Calculated properties

compound & symmetry & system & method & highest long-lived on-site d-electron moment in the paramagnetic (PM) phase [Bohr magnetons] & largest equal-time local magnetic moment of any d shell [Bohr magnetons] \\
\hline
ZnTaVO$_{6}$ & P1 & under biaxial strain of +3% in the (001) plane & PBEsol+DMFT & 0.031 & 1.479 \\